Computed values

BaGaAlO₄ (C2) was studied in r2SCAN, where its average Ba vibrational frequency ω_av equals 91 1/cm, its average Ga vibrational frequency ω_av equals 258 1/cm, its average Al vibrational frequency ω_av equals 488 1/cm and its average O vibrational frequency ω_av equals 441 1/cm.
Within MACE-MPA-0 (machine-learned potential), TaMn₂AlB₄ (Pmmm) is found to have a lowest ω_opt(Γ) (< 0 if imaginary) of 133.9 1/cm.